r2SCAN run on CrW₃B₂ (Fmm2, #42) finished: enthalpy of formation = -0.2 eV atom⁻¹
r2SCAN run on Mn₃SrO₄ (Cmmm, #65) finished: enthalpy of formation = -2.0 eV atom⁻¹
r²SCAN+U run on denningite-type MnTe₂O₅ finished: enthalpy of formation = -1.4 eV atom⁻¹
r2SCAN run on PdZr₅ (P4/mmm, #123) finished: enthalpy of formation = -0.2 eV atom⁻¹
r²SCAN+rVV10 run on CuCa₂ (Pnma, #62) finished: enthalpy of formation = -0.1 eV atom⁻¹
r2SCAN run on RhNbSb (F4̄3m, #216) finished: enthalpy of formation = -0.4 eV atom⁻¹
BLYP run on Rh4AlGaSi4 (C2/m) (remark: doubtful: it includes the strain energy of another functional's geometry) finished: enthalpy of formation = -0.4 eV atom⁻¹
revTPSS run on WTiSe₄ (P2/m, #10) (remark: doubtful: it includes the strain energy of another functional's geometry) finished: enthalpy of formation = -0.7 eV atom⁻¹
r2SCAN run on Mn6UO12 (P-1) finished: enthalpy of formation = -2.3 eV atom⁻¹
r2SCAN run on CaCl2 (Fm-3m) finished: enthalpy of formation = -2.7 eV atom⁻¹ [experiment: CaCl2 (Pnnm): formation enthalpy -795 kJ/mol (298.15 K)]
r2SCAN run on BeMgSi₂P₄ (I4̄, #82) finished: enthalpy of formation = -0.4 eV atom⁻¹
r²SCAN+rVV10 run on Sr3BiN (Pm-3m) finished: enthalpy of formation = -1.1 eV atom⁻¹
RPA@r²SCAN run on half-Heusler SnPtMg finished: enthalpy of formation = -0.7 eV atom⁻¹
PBEsol run on Zn₂Cd₆Se₅Te₃ (P3m1, #156) finished: enthalpy of formation = -0.5 eV atom⁻¹
r²SCAN+rVV10 run on InCrSe3 (Pnma) finished: enthalpy of formation = -0.7 eV atom⁻¹
HSE06 run on Au₃Mg₂Ba (P4/mmm, #123) finished: enthalpy of formation = -0.5 eV atom⁻¹
PET-MAD-S 1.6+D3(BJ) (machine-learned potential) run on PoTeCl₂ (C2/m, #12) finished: enthalpy of formation = -0.5 eV atom⁻¹
r²SCAN+rVV10 run on RbAgH2Cl4 (I222) finished: enthalpy of formation = -1.1 eV atom⁻¹
r2SCAN run on Ga₂Ag₄Ba₃ (C2/m, #12) finished: enthalpy of formation = -0.3 eV atom⁻¹
r2SCAN run on Pb₃La₅P (P6₃/mcm, #193) finished: enthalpy of formation = -1.1 eV atom⁻¹
r2SCAN run on AuCa₂As₂ (C2/m, #12) finished: enthalpy of formation = -1.0 eV atom⁻¹
HSE06 run on W₃Ce₂O₁₂ (C2/c, #15) finished: enthalpy of formation = -2.7 eV atom⁻¹ [experiment: formation enthalpy -4694 kJ/mol, or -2.862 eV/atom]
HSE06 run on Mn₄LaCaAs₄ (P4/mmm, #123) finished: enthalpy of formation = -0.8 eV atom⁻¹
r2SCAN run on Al₂PdNi₃Hf₂ (Pn3̄m, #224) finished: enthalpy of formation = -0.7 eV atom⁻¹